compound & space group & system & functional & surface ionisation energy [eV] \\
\hline
monoclinic ZnAl2Se2S2 & C2, monoclinic & (100) slab & r2SCAN+rVV10 & 6.3 \\
orthorhombic CsNa2F3 & Immm, orthorhombic & (010) slab, 9.1 Å thick film & WC & 6.1 \\